Computed values

Task: estimate the r2SCAN+rVV10 result for CdSe(0001)A (P63mc) with an In(101) (I4/mmm) overlayer (remark: this method failed a lab check: work of separation).
Answer: work of separation 0.536 J/m²